First-principles data

Formula	Symmetry	Theory	Computed energy gap including spin-orbit interaction [eV]
monoclinic ordered Tl2Se0.5S0.5	C2/m, #12	HSE06	0.00